We ran r2SCAN+rVV10 on Pb4Bi2S7 (R-3m) and found that its theoretical monolayer bandgap E_g is 0.83 eV and its theoretical SOC-included band gap E_g of the monolayer is 0.42 eV. When Sm2SiO4Te (P21/c) is calculated with HSE06 (remark: 4f levels left out), the theoretical band gap is 2.51 eV. We ran r²SCAN on Sc5CCl8 (C2/m) and found that its scandium 3d density of states at the Fermi energy per eV per scandium atom is 0.78, its carbon 2p density of states at the Fermi energy per eV per carbon atom is 0.026 and its chlorine 3p density of states at the Fermi energy per eV per chlorine atom is 0.026. We ran r2SCAN+rVV10 on K2Ca(SeO3)2 (R-3m) and found that its shear modulus μ is 23 GPa and its E-modulus is 59 GPa. When Pd3Zn2 (P4/mmm) is calculated with r²SCAN, the Pd 4d electron count per atom (filled states) is 9.5, the band center ε_4d − E_F of occupied Pd states is -2.94 eV, the Zn 3d electron count per atom (filled states) is 10 and the band center ε_3d − E_F of occupied Zn states is -7.40 eV. We ran r²SCAN on Ti4CSe5 (C2/m) and found that its C-site V_zz is -1.16 ×10²¹ V/m² and its η of the EFG at C is 0.01. When the point defect Os_Ir (site 2 of 2) in Mg3IrO6 (R-3) (1 in 4) is calculated with r²SCAN (remark: not the ground state), the ΔE_sub is -1.41 eV. We ran HSE06 on Ag vacancy in AgCuCdSiTe4 (I-4) and found that its acceptor ionization energy (0/−) is 0.04 eV and its (0/−) defect level below the bottom of the conduction band is 1.13 eV.